First-principles data

Crystal  Space group  Theory  Lowest plasma frequency of any direction [eV]  Highest plasma frequency of any direction [eV]  Plasma frequency along a [eV]  Plasma frequency along b [eV]  Plasma frequency along c [eV]  Root-mean-square Fermi velocity [10⁵ m/s]
hexagonal CoAl$_3$  P6$_3$/mmc, hexagonal  r2SCAN meta-GGA  3.51  3.79  3.79  3.79  3.51  6.51